First-principles data

According to DFT-r2SCAN, ordered Fe₅Ge₁.₅Si₁.₅ (P6̄2m, #189) has a ΔH_f of -0.06 eV/atom.
According to r2SCAN+U, V₄O₉ (vanadium oxide) (Cmmm, #65) has a ΔH_f of -2.30 eV/atom.
At the DFT-r2SCAN level, the Hf-Fe-Al compound Hf₆FeAl₂ (P6̄2m, #189) shows a ΔH_f of -0.26 eV/atom.
At the DFT-r2SCAN level, Ba₂OsO₆ (barium osmium oxide) (P3̄m1, #164) shows a ΔH_f of -2.12 eV/atom.
At the DFT-r2SCAN level, the Mg-Pd-In compound Mg₂PdIn₅ (Cmcm, #63) shows a ΔH_f of -0.23 eV/atom.
At the RPBE level, cobalt triphosphide (Im3̄, #204) shows a ΔH_f of -0.46 eV/atom. When it is measured, the formation enthalpy is -204.7 kJ/mol, or -0.5304 eV/atom (298 K, relative to white phosphorus).
According to r2SCAN+rVV10, IrBrCl₃ (Cc, #9) has a ΔH_f of -0.56 eV/atom.
According to PET-MAD-S 1.6 (machine-learned potential), Cd6PbS3Te4 (R3m) has a ΔH_f of -0.59 eV/atom.